SrBr2·2H2O (space group C2/m) / r2SCAN+rVV10 / hull distance 53 meV atom⁻¹ / crystal binding energy relative to isolated atoms 3.72 eV atom⁻¹ / ρ_calc 2.88 g/cc
Rb2ScPuSe4 (space group P2/m, #10) / r2SCAN+rVV10 / hull distance 17 meV atom⁻¹ / crystal binding energy relative to isolated atoms 4.38 eV atom⁻¹ / ρ_calc 5.46 g/cc / formation energy per atom including spin-orbit coupling -1.818 eV atom⁻¹
Tl2SeOF4 (space group Cmcm, #63) / r2SCAN+rVV10 / hull distance 0.0 meV atom⁻¹ / crystal binding energy relative to isolated atoms 3.44 eV atom⁻¹ / ρ_calc 6.89 g/cc / formation energy per atom including spin-orbit coupling -1.659 eV atom⁻¹
SrCaCoF7 (space group Pnma, #62) / r2SCAN+U / hull distance 5 meV atom⁻¹ / ρ_calc 3.73 g/cc
CaAg3Cl6 (space group P-1, #2) / r2SCAN+rVV10 / hull distance 62 meV atom⁻¹ / crystal binding energy relative to isolated atoms 3.20 eV atom⁻¹ / ρ_calc 3.91 g/cc
RbCrGeSe3 (space group P21/m, #11) / r2SCAN+rVV10 / hull distance 21 meV atom⁻¹ / crystal binding energy relative to isolated atoms 3.65 eV atom⁻¹ / ρ_calc 4.73 g/cc
BTe (space group R-3m) / r2SCAN+rVV10 / hull distance 130 meV atom⁻¹ / crystal binding energy relative to isolated atoms 4.27 eV atom⁻¹ / ρ_calc 5.54 g/cc / formation energy per atom including spin-orbit coupling 0.141 eV atom⁻¹
Mg2SnGeN4 (space group Pmn21) / r2SCAN / hull distance 19 meV atom⁻¹ / crystal binding energy relative to isolated atoms 4.31 eV atom⁻¹ / ρ_calc 4.82 g/cc / formation energy per atom including spin-orbit coupling -0.597 eV atom⁻¹
Li2PrDyO2Se2 (space group P4mm, #99) / r2SCAN (remark: 4f levels left out) / hull distance 20 meV atom⁻¹ / ρ_calc 5.93 g/cc
Tl3Nd2YTe6 (space group C2/m) / r2SCAN+rVV10 (remark: 4f levels left out) / hull distance 2 meV atom⁻¹ / ρ_calc 6.89 g/cc / formation energy per atom including spin-orbit coupling -1.212 eV atom⁻¹
GaIBr (space group P1, #1) / r2SCAN+rVV10 / hull distance 10 meV atom⁻¹ / crystal binding energy relative to isolated atoms 2.65 eV atom⁻¹ / ρ_calc 4.18 g/cc / formation energy per atom including spin-orbit coupling -0.650 eV atom⁻¹
PbSeO4 (space group I41/a) / r2SCAN / hull distance 11 meV atom⁻¹ / crystal binding energy relative to isolated atoms 3.82 eV atom⁻¹ / ρ_calc 6.75 g/cc / formation energy per atom including spin-orbit coupling -0.967 eV atom⁻¹ [measured: PbSeO4 (P21/c): density = 6.37 g/cm³ (293 K), formation enthalpy = -609.2 kJ/mol, or -1.052 eV/atom (298 K)]
Tm2CdS4 (space group Fd-3m, #227) / r2SCAN (remark: 4f levels left out) / hull distance 0.0 meV atom⁻¹ / ρ_calc 5.60 g/cc [measured: density = 5.63 g/cm³ (spinel)]
CaCN2 (space group Pnma, #62) / r2SCAN / hull distance 9 meV atom⁻¹ / crystal binding energy relative to isolated atoms 5.83 eV atom⁻¹ / ρ_calc 2.37 g/cc [measured: CaCN2 (R-3m): density = 2.3 g/cm³ (given as specific gravity)]
CuNi2F6 (space group P42/mnm, #136) / r2SCAN+U / hull distance 20 meV atom⁻¹ / ρ_calc 4.90 g/cc
Cd2PCl2 (space group P21/c, #14) / r2SCAN / hull distance 12 meV atom⁻¹ / crystal binding energy relative to isolated atoms 2.53 eV atom⁻¹ / ρ_calc 4.46 g/cc
15R-ZnS / r2SCAN / hull distance 0.0 meV atom⁻¹ / crystal binding energy relative to isolated atoms 3.19 eV atom⁻¹ / ρ_calc 4.13 g/cc [measured: ZnS (phase not stated): density = 4.09 g/cm³ (Irtran 2); ZnS (zincblende, F-43m): cohesive energy = 3.11 eV per atom]
Cu5MgO8 (space group F-43m, #216) / r2SCAN / hull distance 31 meV atom⁻¹ / crystal binding energy relative to isolated atoms 4.09 eV atom⁻¹ / ρ_calc 5.55 g/cc
Ag4InF7 (space group P-1, #2) / r2SCAN / hull distance 48 meV atom⁻¹ / crystal binding energy relative to isolated atoms 3.35 eV atom⁻¹ / ρ_calc 6.52 g/cc
CsMnTiOF5 (space group Imma) / r2SCAN+U / hull distance 22 meV atom⁻¹ / ρ_calc 3.95 g/cc
CrGeS3 (space group P21/m, #11) / r2SCAN+rVV10 / hull distance 46 meV atom⁻¹ / crystal binding energy relative to isolated atoms 4.07 eV atom⁻¹ / ρ_calc 3.91 g/cc
Sr6TiO8 (space group Fm-3m, #225) / r2SCAN / hull distance 74 meV atom⁻¹ / crystal binding energy relative to isolated atoms 5.62 eV atom⁻¹ / ρ_calc 4.63 g/cc
MnRhVO6 (space group P-31c, #163) / r2SCAN+U / hull distance 86 meV atom⁻¹ / ρ_calc 5.92 g/cc
Cd2FeNpO6 (space group P-1, #2) / r2SCAN+U / hull distance 97 meV atom⁻¹ / ρ_calc 7.89 g/cc